Simulation summary

NiPtFe2 (space group No. 47)
functional: PBEsol
cell volume V (4 atoms): 48.68 Å³

Ga4PBi2Sb (space group No. 121)
functional: r2SCAN+rVV10
unit cell volume: 439.6 Å³
number of atoms in the cell: 16

CdHgSe2 (space group P-4m2)
functional: PBE
cell volume: 120.8 Å³
number of formula units Z: 1
volume per atom: 30.20 Å³

GaIn5Se5S (space group No. 156)
functional: PBE+D3(BJ)
unit cell volume: 335.9 Å³
number of formula units Z: 1